When HfAl2ZnN4 in No. 121 is calculated with PBEsol, the static ε_r is 10.2.